Q: What does DFT (PBEsol) give for PdGa (Pm$\bar{3}$m)?
A: The unit-cell volume (2 atoms) is 28.76 Å³.

Task: estimate the r2SCAN+rVV10 result for C$_{20}$H$_{19}$N (P$\bar{1}$).
Answer: unit cell volume 704.8 Å³, number of atoms in the cell 80 and volume per atom 8.810 Å³

Task: estimate the DFT (PBEsol) result for LaLuCu$_{2}$O$_{5}$ (Cm).
Answer: cell volume V 229.3 Å³ and number of formula units Z 2

Task: estimate the DFT (PBEsol) result for TiP-type HfAs.
Answer: unit-cell volume 154.9 Å³ and number of atoms in the cell 8

Task: estimate the DFT-LDA result for KLiTa2O6 (R3).
Answer: conventional cell volume (hexagonal axes) 353.0 Å³ and number of atoms in the cell 30

Task: estimate the B3LYP result for rock salt yttrium(III) nitride (Fm$\bar{3}$m).
Answer: volume of the unit cell 119.4 Å³ and number of atoms in the cell 8

Q: What does hybrid DFT (HSE06) give for LaPd (P2$_{1}$/m)?
A: The volume of the conventional unit cell is 103.1 Å³ and the number of atoms in the cell is 4.

Q: What does DFT (PBEsol) give for InGaP$_{2}$ (P3m1)?
A: The unit cell volume is 181.5 Å³, the number of formula units Z is 2 and the volume per atom is 22.69 Å³.